DFT results

Within DFT (PBE), BaNdRu2O6 (P4/mmm) (remark: 4f levels left out) is found to have a theoretical band-gap energy of 0.00 eV.